At the r²SCAN level, ZrHfMgN3 (Imm2) shows a lowest principal plasma energy of 4.27 eV, a principal plasma energy ratio ħω_p,mid/ħω_p,max of 0.87, a planar-surface αs of 47 %, a luminous transmittance in daylight (10 nm film) of 74 %, a −ε′/ε″ (633 nm) of 0.00 and a power reflection coefficient at 633 nm of 37 %. According to r²SCAN, Li2Ti3O6 (I41/amd) has a lowest principal plasma energy of 0.87 eV, a principal plasma energy ratio ħω_p,mid/ħω_p,max of 1, a planar-surface αs of 55 %, a −ε′/ε″ (555 nm) of 0.00 and a power reflection coefficient at 555 nm of 14 %. According to r²SCAN, In3S4 (Fd-3m) has a lowest principal plasma energy of 3.54 eV, a principal plasma energy ratio ħω_p,mid/ħω_p,max of 1, a planar-surface αs of 64 %, a luminous transmittance in daylight (10 nm film) of 90 %, a −ε′/ε″ (633 nm) of 0.00 and a power reflection coefficient at 633 nm of 10 %.